Computed values

[r2SCAN meta-GGA] orthorhombic PtCu2S4 (No. 74): interband ε2 (3 eV) = 9.5, interband ε2 (5 eV) = 4.1
[r2SCAN meta-GGA] monoclinic Be2Lu3Si4 (No. 12): interband ε2 (0.5 eV) = 19, interband ε2 (0.75 eV) = 11, interband ε2 (1 eV) = 15, interband ε2 (1.25 eV) = 19, interband ε2 (1.5 eV) = 22, interband ε2 (2 eV) = 24
[r2SCAN meta-GGA] tetragonal AuYLa (No. 129): interband ε2 (0.5 eV) = 29, interband ε2 (0.75 eV) = 14, interband ε2 (1 eV) = 19, interband ε2 (1.25 eV) = 21, interband ε2 (1.5 eV) = 24, interband ε2 (2 eV) = 20
[r2SCAN meta-GGA] orthorhombic YCaSi4 (No. 71): interband ε2 (0.5 eV) = 78, interband ε2 (0.75 eV) = 61, interband ε2 (1 eV) = 47, interband ε2 (1.25 eV) = 34, interband ε2 (1.5 eV) = 27, interband ε2 (2 eV) = 13
[r2SCAN meta-GGA] tetragonal Zn3PdTi8 (No. 123): interband ε2 (3 eV) = 12, interband ε2 (5 eV) = 6.3
[r2SCAN meta-GGA] tetragonal AuPd7P2 (No. 139): interband ε2 (3 eV) = 12, interband ε2 (5 eV) = 5.6
[r2SCAN meta-GGA] tetragonal Rh3NiTi8 (No. 123): interband ε2 (3 eV) = 15, interband ε2 (5 eV) = 10
[r2SCAN+rVV10] rhombohedral ordered HgTe0.8Se0.2 (No. 160): interband ε2 (0.5 eV) = 3.9, interband ε2 (0.75 eV) = 4.3, interband ε2 (1 eV) = 4.6, interband ε2 (1.25 eV) = 4.9, interband ε2 (1.5 eV) = 6.3, interband ε2 (2 eV) = 12